[DFT-r2SCAN] MgLaScPt2 [F222]: cell volume = 438.7 Å³, number of atoms in the cell = 20
[PET-OMAD-S (machine-learned potential)] Heusler TiPd2Al [Fm-3m]: cell volume = 235.8 Å³, number of atoms in the cell = 16
[r2SCAN+rVV10] Ba₂NH [R3̄m, rhombohedral]: unit cell volume (hexagonal axes, Z = 3) = 282.4 Å³, volume per atom = 23.53 Å³
[DFT-PBEsol] TaV2W3 [P4/mmm]: cell volume V (Z = 1) = 89.89 Å³, volume per atom = 14.98 Å³